Simulation summary

CaPt2Ga2 [I4/mmm] was studied in r²SCAN, where its DOS(EF) (with SOC) equals 0.31 per eV per atom. NiCo3F8 [P1] was studied in r2SCAN+U shifted to the HSE06 gap, where its refractive index n at 20° from [010] (λ = 589 nm) equals 1.49, its refractive index at 589 nm in a direction 33° from the a axis equals 1.49 and its refractive index (589 nm, 7° from c) equals 1.52. Within r²SCAN, La11Ni4Sn6 [C2/m] is found to have a DOS at EF of 0.48 per eV per atom. Within r²SCAN, Pd2Al [Pnma] (remark: without LO-TO splitting) is found to have a highest Γ-point phonon frequency of 310 cm^-1. Within HSE, FePSe [P2_1/c] is found to have a calculated energy gap of 2.1 eV. Within vdW-DF3-opt1, NbCdCl4 [C2/m] is found to have a N(E) within ~0.2 eV of EF of 0.256 states/eV per atom. Within GGA-PBEsol, BaMgAuAg [R3m] is found to have a wavenumber of the lowest-lying optical phonon at the Brillouin zone centre (negative if imaginary) of 64.55 cm^-1, a phonon resistivity ρph perpendicular to c at T = 300 K of 14.20 uOhm cm, a phonon contribution to the c-axis resistivity at 300 K of 32.58 uOhm cm, an electron-phonon coupling constant λ of 0.355 and a mean free path le of conduction electrons at 300 K of 9.451 nm. MgW2O6 [Pmn2_1] was studied in r2SCAN+U, where its mean Mg on-site force constant equals 122 N/m, its mean W on-site force constant equals 535 N/m and its mean O on-site force constant equals 223 N/m. Within r²SCAN, La3MgPt8 [R3m] is found to have a plasma frequency of 3.03 eV, a root-mean-square Fermi velocity of 4.02 ×10⁵ m/s, a product of resistivity and mean free path of 22.7 ×10⁻¹⁶ Ω m², a minimum plasma energy ħω_p of 2.84 eV, a plasma frequency along the direction where it is highest of 3.12 eV and a resistivity–mean free path product along the best axis of 20.7 ×10⁻¹⁶ Ω m². HfZrNiS4 [Cm] ((001) in-plane biaxial strain of +2%, no out-of-plane cell relaxation) was studied in r²SCAN, where its E(ε) − E(0) equals 8.860 meV atom⁻¹ and its average in-plane normal stress (+ tensile, − compressive) equals 3.527 GPa. Within r²SCAN, Sr2CaTi3O9 [Pm] is found to have a conduction-band effective mass along the [101] axis of 0.66 mₑ, an electron effective mass along b of 0.87 mₑ and a conduction-band effective mass along the [10−1] axis of 3.8 mₑ. Within r²SCAN, Hf2NiRuSb2 [I-42d] is found to have a shear elastic modulus of 76.4 GPa, a modulus of elasticity of 196 GPa, a Poisson's coefficient ν of 0.28, a mass per unit volume of 10.7 g/cm^3, a bulk modulus B of 148 GPa and a universal anisotropy index A^U of 0.00. Within HSE, CaBiPO6 [P312] is found to have a calculated smallest direct gap of 3.447 eV and a directionally averaged hole effective mass (harmonic mean) of 4.673 mₑ. Within r2SCAN+rVV10, Ca3GeCl3 [Pm-3m] is found to have a shear elastic modulus of 21 GPa and a modulus of elasticity of 53 GPa. Within GGA-PBEsol, HfZr3Zn2In5 [Pm] is found to have a ΔHf of -0.3 eV atom⁻¹. Within HSE, the lanthanum–vacancy pair moving on the aluminum sublattice in corundum Al2O3 [R-3c] (charge state -3) (remark: The lowest form has the vacancy as far from the guest as the definition allows, so they may repel, and be kept together only by the definition) is found to have a migration barrier for 3D percolation of 2.67 eV and a max. ETS over solute jumps of 2.48 eV. Electron carriers in Bi3SbS6 [P2_1/m] was studied in r2SCAN+SOC (remark: The undoped crystal's own electrons and holes change the coefficient by 10 μV/K or more up to 10¹⁸ per cm³ at 900 K, and the second set's often at heavier doping and lower temperature too. Those values hang on the gap, and on giving electrons and holes the same relaxation time. r2SCAN usually makes a gap too narrow. HSE06 gives these bands a gap of 1.19 eV), where its peak relaxation-time-normalized power factor at 300 K equals 5.5 ×10¹⁰ W/(m K² s), its peak relaxation-time-normalized power factor at 600 K equals 9.8 ×10¹⁰ W/(m K² s) and its peak relaxation-time-normalized power factor at 900 K equals 14 ×10¹⁰ W/(m K² s). Within r²SCAN, RbZn2(HPO4)(PO4) [P-1] (T/K = 300) is found to have a median group velocity of heat-carrying phonons of 2.0 km s⁻¹. Within r²SCAN, BaPtSi4 [C2/m] is found to have an average volume per atom of 20 Å³ per atom. Li2PuSe3 [C2/m] was studied in r²SCAN, where its average volume per atom equals 23 Å³ per atom. Within r2SCAN+rVV10, La2CoZnSb [P4/mmm] is found to have a principal EFG component Vzz at the La site of 18.4 ×10²¹ V/m², a ηQ(La) of 0.63, a magnitude of CQ(La) of 91.6 MHz, a position of the highest-frequency peak in the lanthanum NQR spectrum of 18.8 MHz, a principal EFG component Vzz at the Co site of -18.1 ×10²¹ V/m² and a ηQ(Co) of 0.00. Pd6BAs2 [P2_1/c] was studied in r²SCAN, where its average QTAIM charge of Pd equals -0.08 e, its average QTAIM charge of B equals 0.33 e and its average QTAIM charge of As equals 0.06 e. Within r2SCAN+SOC, electrons in Cd4Te3S [Pmm2] is found to have a peak relaxation-time-normalized power factor at 300 K of 1.2 ×10¹⁰ W/(m K² s), a peak relaxation-time-normalized power factor at 600 K of 3.4 ×10¹⁰ W/(m K² s) and a peak relaxation-time-normalized power factor at 900 K of 6.1 ×10¹⁰ W/(m K² s). Within r2SCAN+U shifted to the HSE06 gap, TlZnCrF6 [P312] is found to have a static index of refraction (electronic only) of 1.57, a clamped-ion dielectric permittivity ε(∞) of 2.46, a refractive index n (λ = 589 nm) of 1.59, a static electronic birefringence of 0.007, an optical birefringence at 589 nm of 0.007 and an Abbe coefficient of 48. Within r²SCAN, the (111) surface of LaLu7Bi8O32 [I4] is found to have a surface energy γ of 1.0 J/m^2. K2ReBr4Cl2 [C2/m] was studied in r2SCAN+rVV10 shifted to the HSE06 gap, where its static index of refraction (electronic only) equals 1.95, its clamped-ion dielectric permittivity ε(∞) equals 3.79, its refractive index n (λ = 589 nm) equals 2.03, its static electronic birefringence equals 0.081, its optical birefringence at 589 nm equals 0.109 and its Abbe coefficient equals 13. α-O [C2/m] (at a pressure of 6 GPa) was studied in HSE06+D3, where its calculated energy gap equals 3.2 eV. C8H16Cl2O2Pt [C2/c] was studied in r2SCAN+rVV10, where its electron effective mass along b equals 7.3 mₑ and its electron effective mass in a direction tilted 26 degrees from the perpendicular to the ab plane equals 22 mₑ. Within r²SCAN, Ca2(O2)Cl3 [C2/m] is found to have a c-axis electron effective mass of 14 mₑ. Within r2SCAN+SOC, free holes in Ba2Sr2As2O [I4/mmm] (remark: The undoped crystal's own electrons and holes change the coefficient by 10 μV/K or more up to 10¹⁸ per cm³ at 900 K, and the second set's often at heavier doping and lower temperature too. Those values hang on the gap, and on giving electrons and holes the same relaxation time. r2SCAN usually makes a gap too narrow. HSE06 gives these bands a gap of 1.07 eV) is found to have a S at carrier concentration 1e+18 cm⁻³ and T = 900 K of 447 μV/K, a S at carrier concentration 1e+19 cm⁻³ and T = 900 K of 398 μV/K, a S at carrier concentration 1e+20 cm⁻³ and T = 900 K of 224 μV/K and a S at carrier concentration 1e+21 cm⁻³ and T = 900 K of 125 μV/K. CrAl12 [Im-3] was studied in GGA-PBEsol (remark: without LO-TO splitting), where its highest Γ-point phonon frequency equals 368 cm^-1. Within r2SCAN+U, CaNiIn2O5 [Pnma] is found to have a maximum local moment m_max of 1.70 μ_B, a saturation magnetisation μ_0M_s of 0.00 T and a magnetic energy difference ΔE = E_other − EFM (lowest-energy other order) of -1 meV per magnetic atom.